{"compound": "CaMn2O4-type manganese(II,III) oxide", "method": "r²SCAN+U", "minimum Mn–O interatomic distance [angstrom]": 1.93}
{"compound": "La2MnSi", "space_group": "#38", "method": "r2SCAN", "minimum Mn–Si interatomic distance [angstrom]": 2.59, "minimum La–Mn interatomic distance [angstrom]": 3.19}
{"compound": "Ba6Ir2Au", "space_group": "P-31m", "method": "r2SCAN", "minimum Ba–Ir interatomic distance [angstrom]": 3.05, "minimum Ba–Au interatomic distance [angstrom]": 3.41}
{"compound": "Y4InSnN", "space_group": "#63", "method": "r2SCAN", "minimum Y–N interatomic distance [angstrom]": 2.35, "minimum Y–In interatomic distance [angstrom]": 3.18, "minimum Y–Sn interatomic distance [angstrom]": 3.19}
{"compound": "LaAg2F6", "space_group": "#12", "method": "r2SCAN", "minimum Ag–F interatomic distance [angstrom]": 2.19, "minimum La–F interatomic distance [angstrom]": 2.33}
{"compound": "Y2CoPtAl4", "space_group": "#38", "method": "r2SCAN", "minimum Co–Al interatomic distance [angstrom]": 2.43, "minimum Pt–Al interatomic distance [angstrom]": 2.55, "minimum Y–Co interatomic distance [angstrom]": 2.80, "minimum Y–Pt interatomic distance [angstrom]": 2.88}
{"compound": "Ca3BiTe", "space_group": "#64", "method": "r²SCAN+rVV10", "minimum Ca–Te interatomic distance [angstrom]": 3.07, "minimum Ca–Bi interatomic distance [angstrom]": 3.22}
{"compound": "Nb2SeS3", "space_group": "P3m1", "method": "r²SCAN+rVV10", "minimum Nb–S interatomic distance [angstrom]": 2.47, "minimum Nb–Se interatomic distance [angstrom]": 2.60}